DFT results

CsBiZnTe3 in Cmcm was studied in r2SCAN+rVV10, where its entropy of lattice vibrations at 50 K equals 66.6 J/(mol K), its entropy of lattice vibrations at 100 K equals 144.6 J/(mol K), its entropy of lattice vibrations at 200 K equals 240.6 J/(mol K), its entropy of lattice vibrations at 298 K equals 298.8 J/(mol K), its entropy of lattice vibrations at 600 K equals 402.0 J/(mol K) and its entropy of lattice vibrations at 1000 K equals 478.2 J/(mol K).
Within r2SCAN+rVV10, monoclinic Rb2(OH)Br in P2_1/m, no. 11 is found to have an entropy of lattice vibrations at 50 K of 38.0 J/(mol K), an entropy of lattice vibrations at 100 K of 85.5 J/(mol K), an entropy of lattice vibrations at 200 K of 148.0 J/(mol K), an entropy of lattice vibrations at 298 K of 189.0 J/(mol K), an entropy of lattice vibrations at 600 K of 266.0 J/(mol K) and an entropy of lattice vibrations at 1000 K of 325.0 J/(mol K).
GeSiAsP in P3m1 was studied in r2SCAN+rVV10, where its entropy of lattice vibrations at 50 K equals 10.4 J/(mol K), its entropy of lattice vibrations at 100 K equals 32.0 J/(mol K), its entropy of lattice vibrations at 200 K equals 73.6 J/(mol K), its entropy of lattice vibrations at 298 K equals 106.4 J/(mol K), its entropy of lattice vibrations at 600 K equals 170.8 J/(mol K) and its entropy of lattice vibrations at 1000 K equals 220.8 J/(mol K).
B11 TiAg was studied in r2SCAN meta-GGA, where its entropy of lattice vibrations at 50 K equals 7.0 J/(mol K), its entropy of lattice vibrations at 100 K equals 23.2 J/(mol K), its entropy of lattice vibrations at 200 K equals 49.8 J/(mol K), its entropy of lattice vibrations at 298 K equals 68.0 J/(mol K), its entropy of lattice vibrations at 600 K equals 101.8 J/(mol K) and its entropy of lattice vibrations at 1000 K equals 127.0 J/(mol K).
Within r2SCAN+rVV10, Cs6K3AlSb4 in P63/mmc is found to have an entropy of lattice vibrations at 50 K of 188 J/(mol K), an entropy of lattice vibrations at 100 K of 377 J/(mol K), an entropy of lattice vibrations at 200 K of 601 J/(mol K), an entropy of lattice vibrations at 298 K of 735 J/(mol K), an entropy of lattice vibrations at 600 K of 977 J/(mol K) and an entropy of lattice vibrations at 1000 K of 1155 J/(mol K).
Within r2SCAN meta-GGA, Sr4Ta2O9 in P-3c1 is found to have an entropy of lattice vibrations at 50 K of 34 J/(mol K), an entropy of lattice vibrations at 100 K of 105 J/(mol K), an entropy of lattice vibrations at 200 K of 243 J/(mol K), an entropy of lattice vibrations at 298 K of 352 J/(mol K), an entropy of lattice vibrations at 600 K of 584 J/(mol K) and an entropy of lattice vibrations at 1000 K of 768 J/(mol K).
orthorhombic LiSrAs in Pnma, no. 62 was studied in r2SCAN meta-GGA, where its entropy of lattice vibrations at 50 K equals 10.8 J/(mol K), its entropy of lattice vibrations at 100 K equals 34.8 J/(mol K), its entropy of lattice vibrations at 200 K equals 73.2 J/(mol K), its entropy of lattice vibrations at 298 K equals 99.9 J/(mol K), its entropy of lattice vibrations at 600 K equals 150.0 J/(mol K) and its entropy of lattice vibrations at 1000 K equals 187.5 J/(mol K).
Within r2SCAN meta-GGA, Cs2Zr(IO3)6 in R-3 is found to have an entropy of lattice vibrations at 50 K of 105 J/(mol K), an entropy of lattice vibrations at 100 K of 267 J/(mol K), an entropy of lattice vibrations at 200 K of 529 J/(mol K), an entropy of lattice vibrations at 298 K of 726 J/(mol K), an entropy of lattice vibrations at 600 K of 1134 J/(mol K) and an entropy of lattice vibrations at 1000 K of 1461 J/(mol K).
Within r2SCAN meta-GGA, CdZn3O4 in Pmn21 is found to have an entropy of lattice vibrations at 50 K of 19.2 J/(mol K), an entropy of lattice vibrations at 100 K of 59.2 J/(mol K), an entropy of lattice vibrations at 200 K of 131.2 J/(mol K), an entropy of lattice vibrations at 298 K of 191.2 J/(mol K), an entropy of lattice vibrations at 600 K of 315.2 J/(mol K) and an entropy of lattice vibrations at 1000 K of 413.6 J/(mol K).
Within r2SCAN meta-GGA, Mg2Rh5GaB2 in P4/mbm is found to have an entropy of lattice vibrations at 50 K of 14 J/(mol K), an entropy of lattice vibrations at 100 K of 66 J/(mol K), an entropy of lattice vibrations at 200 K of 173 J/(mol K), an entropy of lattice vibrations at 298 K of 255 J/(mol K), an entropy of lattice vibrations at 600 K of 416 J/(mol K) and an entropy of lattice vibrations at 1000 K of 540 J/(mol K).
Experimentally, CoCO3 (MgCO3 type, R-3c) has a standard entropy of 21.2 cal/(mol K) (298 K). Within r2SCAN+U, orthorhombic cobaltous carbonate (CoCO3) in Pnma, no. 62 is found to have an entropy of lattice vibrations at 50 K of 3.5 J/(mol K), an entropy of lattice vibrations at 100 K of 17.0 J/(mol K), an entropy of lattice vibrations at 200 K of 50.0 J/(mol K), an entropy of lattice vibrations at 298 K of 77.5 J/(mol K), an entropy of lattice vibrations at 600 K of 141.0 J/(mol K) and an entropy of lattice vibrations at 1000 K of 197.0 J/(mol K).
Within r2SCAN meta-GGA, Er2CdS4 in Fd-3m is found to have an entropy of lattice vibrations at 50 K of 30.8 J/(mol K), an entropy of lattice vibrations at 100 K of 83.3 J/(mol K), an entropy of lattice vibrations at 200 K of 172.2 J/(mol K), an entropy of lattice vibrations at 298 K of 234.5 J/(mol K), an entropy of lattice vibrations at 600 K of 352.1 J/(mol K) and an entropy of lattice vibrations at 1000 K of 440.3 J/(mol K).
trigonal ZrAl4C4 in P-3m1, no. 164 was studied in r2SCAN meta-GGA, where its entropy of lattice vibrations at 50 K equals 2.7 J/(mol K), its entropy of lattice vibrations at 100 K equals 18.0 J/(mol K), its entropy of lattice vibrations at 200 K equals 69.3 J/(mol K), its entropy of lattice vibrations at 298 K equals 121.5 J/(mol K), its entropy of lattice vibrations at 600 K equals 247.5 J/(mol K) and its entropy of lattice vibrations at 1000 K equals 354.6 J/(mol K).
rhombohedral La3YO6 in R-3, no. 148 was studied in r2SCAN meta-GGA, where its entropy of lattice vibrations at 50 K equals 17 J/(mol K), its entropy of lattice vibrations at 100 K equals 64 J/(mol K), its entropy of lattice vibrations at 200 K equals 163 J/(mol K), its entropy of lattice vibrations at 298 K equals 243 J/(mol K), its entropy of lattice vibrations at 600 K equals 402 J/(mol K) and its entropy of lattice vibrations at 1000 K equals 526 J/(mol K).
monoclinic Ba2GeSi3O10 in P2_1, no. 4 was studied in r2SCAN meta-GGA, where its entropy of lattice vibrations at 50 K equals 34 J/(mol K), its entropy of lattice vibrations at 100 K equals 98 J/(mol K), its entropy of lattice vibrations at 200 K equals 218 J/(mol K), its entropy of lattice vibrations at 298 K equals 317 J/(mol K), its entropy of lattice vibrations at 600 K equals 536 J/(mol K) and its entropy of lattice vibrations at 1000 K equals 723 J/(mol K).
Within r2SCAN+U, SrCrSi4O10 in P4/ncc is found to have an entropy of lattice vibrations at 50 K of 24 J/(mol K), an entropy of lattice vibrations at 100 K of 75 J/(mol K), an entropy of lattice vibrations at 200 K of 181 J/(mol K), an entropy of lattice vibrations at 298 K of 272 J/(mol K), an entropy of lattice vibrations at 600 K of 485 J/(mol K) and an entropy of lattice vibrations at 1000 K of 670 J/(mol K).
trigonal lithium hexafluoromanganate(IV) (Li2MnF6) in P-3m1, no. 164 was studied in r2SCAN+U, where its entropy of lattice vibrations at 50 K equals 8.1 J/(mol K), its entropy of lattice vibrations at 100 K equals 36.9 J/(mol K), its entropy of lattice vibrations at 200 K equals 109.8 J/(mol K), its entropy of lattice vibrations at 298 K equals 174.6 J/(mol K), its entropy of lattice vibrations at 600 K equals 311.4 J/(mol K) and its entropy of lattice vibrations at 1000 K equals 422.1 J/(mol K).
FeV2Se4 in Cm was studied in r2SCAN meta-GGA, where its entropy of lattice vibrations at 50 K equals 20.3 J/(mol K), its entropy of lattice vibrations at 100 K equals 74.9 J/(mol K), its entropy of lattice vibrations at 200 K equals 168.0 J/(mol K), its entropy of lattice vibrations at 298 K equals 231.7 J/(mol K), its entropy of lattice vibrations at 600 K equals 349.3 J/(mol K) and its entropy of lattice vibrations at 1000 K equals 438.2 J/(mol K).
Within r2SCAN+rVV10, tetragonal LaCuSb2 in P4/nmm, no. 129 is found to have an entropy of lattice vibrations at 50 K of 26.8 J/(mol K), an entropy of lattice vibrations at 100 K of 72.0 J/(mol K), an entropy of lattice vibrations at 200 K of 133.2 J/(mol K), an entropy of lattice vibrations at 298 K of 171.6 J/(mol K), an entropy of lattice vibrations at 600 K of 240.4 J/(mol K) and an entropy of lattice vibrations at 1000 K of 291.2 J/(mol K).
fluorcaphite (SrCa4(PO4)3F) was studied in r2SCAN meta-GGA, where its entropy of lattice vibrations at 50 K equals 23 J/(mol K), its entropy of lattice vibrations at 100 K equals 97 J/(mol K), its entropy of lattice vibrations at 200 K equals 258 J/(mol K), its entropy of lattice vibrations at 298 K equals 391 J/(mol K), its entropy of lattice vibrations at 600 K equals 685 J/(mol K) and its entropy of lattice vibrations at 1000 K equals 932 J/(mol K).
In the lab, KF (Fm-3m) shows a standard entropy of 66.57 J/(mol K) (298 K). cubic potassium fluoride (KF) in Pm-3m, no. 221 was studied in r2SCAN meta-GGA, where its entropy of lattice vibrations at 50 K equals 5.6 J/(mol K), its entropy of lattice vibrations at 100 K equals 21.2 J/(mol K), its entropy of lattice vibrations at 200 K equals 48.0 J/(mol K), its entropy of lattice vibrations at 298 K equals 66.4 J/(mol K), its entropy of lattice vibrations at 600 K equals 100.2 J/(mol K) and its entropy of lattice vibrations at 1000 K equals 125.4 J/(mol K).
monoclinic BaCuS3 in P2_1, no. 4 was studied in r2SCAN+rVV10, where its entropy of lattice vibrations at 50 K equals 23.5 J/(mol K), its entropy of lattice vibrations at 100 K equals 64.0 J/(mol K), its entropy of lattice vibrations at 200 K equals 128.0 J/(mol K), its entropy of lattice vibrations at 298 K equals 172.5 J/(mol K), its entropy of lattice vibrations at 600 K equals 256.0 J/(mol K) and its entropy of lattice vibrations at 1000 K equals 318.5 J/(mol K).
Experiment gives CsIO3 (phase not stated) a standard entropy of 40 cal/(mol K) (298 K). Within r2SCAN meta-GGA, CsIO3 in R3m is found to have an entropy of lattice vibrations at 50 K of 29.5 J/(mol K), an entropy of lattice vibrations at 100 K of 69.0 J/(mol K), an entropy of lattice vibrations at 200 K of 125.0 J/(mol K), an entropy of lattice vibrations at 298 K of 163.5 J/(mol K), an entropy of lattice vibrations at 600 K of 241.0 J/(mol K) and an entropy of lattice vibrations at 1000 K of 302.5 J/(mol K).
Within r2SCAN+U, Ni3(BO3)2 in Pnnm is found to have an entropy of lattice vibrations at 50 K of 4 J/(mol K), an entropy of lattice vibrations at 100 K of 29 J/(mol K), an entropy of lattice vibrations at 200 K of 96 J/(mol K), an entropy of lattice vibrations at 298 K of 158 J/(mol K), an entropy of lattice vibrations at 600 K of 305 J/(mol K) and an entropy of lattice vibrations at 1000 K of 431 J/(mol K).
Within r2SCAN meta-GGA, orthorhombic Zr3AlC in Cmcm, no. 63 is found to have an entropy of lattice vibrations at 50 K of 7.0 J/(mol K), an entropy of lattice vibrations at 100 K of 33.5 J/(mol K), an entropy of lattice vibrations at 200 K of 86.5 J/(mol K), an entropy of lattice vibrations at 298 K of 127.0 J/(mol K), an entropy of lattice vibrations at 600 K of 207.0 J/(mol K) and an entropy of lattice vibrations at 1000 K of 269.5 J/(mol K).
orthorhombic MgTe2O5 in Pbcn, no. 60 was studied in r2SCAN meta-GGA, where its entropy of lattice vibrations at 50 K equals 15.2 J/(mol K), its entropy of lattice vibrations at 100 K equals 49.6 J/(mol K), its entropy of lattice vibrations at 200 K equals 119.2 J/(mol K), its entropy of lattice vibrations at 298 K equals 176.0 J/(mol K), its entropy of lattice vibrations at 600 K equals 296.8 J/(mol K) and its entropy of lattice vibrations at 1000 K equals 393.6 J/(mol K).
Within r2SCAN meta-GGA, NaScSi2O6 pyroxene is found to have an entropy of lattice vibrations at 50 K of 6 J/(mol K), an entropy of lattice vibrations at 100 K of 31 J/(mol K), an entropy of lattice vibrations at 200 K of 95 J/(mol K), an entropy of lattice vibrations at 298 K of 154 J/(mol K), an entropy of lattice vibrations at 600 K of 291 J/(mol K) and an entropy of lattice vibrations at 1000 K of 408 J/(mol K).
cubic nickel(II) hexacyanoplatinate(IV) (NiPt(CN)6) in Fm-3m, no. 225 was studied in r2SCAN meta-GGA, where its entropy of lattice vibrations at 50 K equals 21 J/(mol K), its entropy of lattice vibrations at 100 K equals 67 J/(mol K), its entropy of lattice vibrations at 200 K equals 169 J/(mol K), its entropy of lattice vibrations at 298 K equals 256 J/(mol K), its entropy of lattice vibrations at 600 K equals 444 J/(mol K) and its entropy of lattice vibrations at 1000 K equals 598 J/(mol K).
Measurements on InTe (I4/mcm) find a standard entropy of 105.7 J/(mol K) (298 K). Within r2SCAN+rVV10, hexagonal indium(II) telluride (InTe) in P-6m2, no. 187 is found to have an entropy of lattice vibrations at 50 K of 20.6 J/(mol K), an entropy of lattice vibrations at 100 K of 43.6 J/(mol K), an entropy of lattice vibrations at 200 K of 74.2 J/(mol K), an entropy of lattice vibrations at 298 K of 93.4 J/(mol K), an entropy of lattice vibrations at 600 K of 127.6 J/(mol K) and an entropy of lattice vibrations at 1000 K of 153.0 J/(mol K).
monoclinic K2Sc2NpS6 in C2/m, no. 12 was studied in r2SCAN+rVV10, where its entropy of lattice vibrations at 50 K equals 31 J/(mol K), its entropy of lattice vibrations at 100 K equals 102 J/(mol K), its entropy of lattice vibrations at 200 K equals 238 J/(mol K), its entropy of lattice vibrations at 298 K equals 334 J/(mol K), its entropy of lattice vibrations at 600 K equals 518 J/(mol K) and its entropy of lattice vibrations at 1000 K equals 656 J/(mol K).
Within r2SCAN meta-GGA, orthorhombic CaRh2B2 in Fddd, no. 70 is found to have an entropy of lattice vibrations at 50 K of 7.0 J/(mol K), an entropy of lattice vibrations at 100 K of 29.5 J/(mol K), an entropy of lattice vibrations at 200 K of 76.0 J/(mol K), an entropy of lattice vibrations at 298 K of 113.0 J/(mol K), an entropy of lattice vibrations at 600 K of 190.0 J/(mol K) and an entropy of lattice vibrations at 1000 K of 251.0 J/(mol K).
Within r2SCAN meta-GGA, trigonal FeTi3S6 in P-31c, no. 163 is found to have an entropy of lattice vibrations at 50 K of 20 J/(mol K), an entropy of lattice vibrations at 100 K of 74 J/(mol K), an entropy of lattice vibrations at 200 K of 186 J/(mol K), an entropy of lattice vibrations at 298 K of 271 J/(mol K), an entropy of lattice vibrations at 600 K of 436 J/(mol K) and an entropy of lattice vibrations at 1000 K of 561 J/(mol K).